Simulation summary

SiO2 [No. 1] by SevenNet-0 (machine-learned potential) -> cell volume V 210.0 Å³, number of formula units Z 4
RhIr2CoY2 [No. 12] by SOGGA11 -> cell volume (Z = 2) 208.4 Å³
La5AsTe4 [No. 139] by r²SCAN -> unit cell volume (Z = 2) 667.0 Å³
SnSrO3 [No. 167] by PBEsol -> unit cell volume (hexagonal axes) 397.1 Å³, number of atoms in the cell 30
B1 InN by PBEsol -> conventional cell volume (Z = 4) 100.5 Å³, volume per atom 12.57 Å³
rock-salt YSb [Fm-3m] by PBEsol -> volume of the conventional unit cell (8 atoms) 228.9 Å³
Al2CoPtRu2 [No. 99] by PBE -> volume of the conventional unit cell 81.10 Å³, number of atoms in the cell 6
CaSr2BaSb2O [No. 107] by PBEsol -> cell volume V 422.6 Å³, number of formula units Z 2
Al4PtLa [No. 63] by r²SCAN -> unit cell volume (Z = 4) 469.4 Å³
MoAuSe4 [P2/m] by HSE06 -> conventional cell volume 139.6 Å³, number of atoms in the cell 6
Ga2InAs3 [No. 119] by PBEsol -> volume of the unit cell 293.1 Å³, number of atoms in the cell 12
Rh2AlFeO6 [No. 187] by PBE+U -> volume of the unit cell 106.5 Å³, number of formula units Z 1
NbTa4C5 [No. 166] by SevenNet-0 (machine-learned potential) -> volume of the conventional unit cell (hexagonal axes) 339.1 Å³, number of formula units Z 3
Fe2Mn3F12 [No. 3] by r²SCAN+U -> unit-cell volume 213.7 Å³, number of formula units Z 1
Ga2Mg6N [No. 225] by optPBE-vdW -> volume of the unit cell (36 atoms) 646.2 Å³
NiZnAs [F-43m] by PET-OMat-S (machine-learned potential) -> cell volume V (12 atoms) 183.4 Å³